DFT results

Calculations on rhombohedral Ag2GeCdCl6 (R3, rhombohedral) with DFT (PBEsol) yield a volume of the conventional unit cell (hexagonal axes, Z = 3) of 700.9 Å³.

With PET-OMat-S (machine-learned potential), we obtain for BaRhIrSi2 (I-4m2) a cell volume V of 209.7 Å³ and a number of formula units Z of 2.

Calculations on Co7Ge (Fm-3m) with PET-OMat-S (machine-learned potential) yield a unit cell volume of 354.4 Å³ and a number of atoms in the cell of 32.

Calculations on tetragonal Ba2NaSbO (P4/mmm, tetragonal) with ωB97X yield a cell volume (Z = 1) of 147.2 Å³.

Calculations on triclinic NiCu5Pt4Ir4 (P1, triclinic) with DFT (r2SCAN) yield a unit-cell volume of 188.5 Å³ and a number of formula units Z of 1.

Calculations on monoclinic Ga3CaGe (Cm, monoclinic) with DFT (r2SCAN) yield a volume of the unit cell (10 atoms) of 207.3 Å³ and a volume per atom of 20.73 Å³.

Calculations on hexagonal NbTa2N3 (P-6, hexagonal) with DFT (PBEsol) yield a conventional cell volume of 67.38 Å³, a number of formula units Z of 1 and a volume per atom of 11.23 Å³.

Calculations on tetragonal Mo5Ti3 (P4/mmm, tetragonal) with HSE03 yield a unit cell volume of 124.3 Å³, a number of atoms in the cell of 8 and a volume per atom of 15.54 Å³.

Calculations on Au2I4BrCl (Pm) with DFT (r2SCAN) yield a cell volume of 292.4 Å³ and a number of formula units Z of 1.

With r²SCAN+rVV10, we obtain for monoclinic C18H12N6O4Zn (C2, monoclinic) a unit cell volume (Z = 2) of 838.9 Å³.

Calculations on K2SrSiO4 (I-42m) with DFT (r2SCAN) yield a cell volume V of 268.1 Å³, a number of atoms in the cell of 16 and a volume per atom of 16.76 Å³.

Calculations on tetragonal CuPd2Al (P4/mmm, tetragonal) with DFT (r2SCAN) yield a volume of the unit cell of 54.32 Å³ and a number of formula units Z of 1.